With LDA, we obtain for a (10-10)-oriented Mo1 N2 V1 surface (P-3m1, #164) (7.2 Å film) (remark: doubtful: it includes the strain energy of another functional's geometry) a surface formation energy of 2.72 J/m^2.

With SevenNet-l3i5 (machine-learned potential), we obtain for a (010)-oriented Si4 Ta1 W1 surface (Cmmm, #65) (16.0 Å film) a surface formation energy of 1.48 J/m^2.

With SevenNet-l3i5 (machine-learned potential), we obtain for a (100)-oriented Ba1 O1 S1 Zn1 surface (Cmcm, #63) (7.8 Å film) a surface formation energy of 0.53 J/m^2.

Calculations on a (110)-oriented As1 Li3 surface (Fm-3m, #225) (15.2 Å film) with PBE+D3(BJ) (remark: doubtful: it includes the strain energy of another functional's geometry) yield a surface formation energy of 1.02 J/m^2.